crystal & space group & functional & unit cell volume [Å³] & number of atoms in the cell \\
\hline
Ga6P5As & C222 & r²SCAN & 494.7 & 24 \\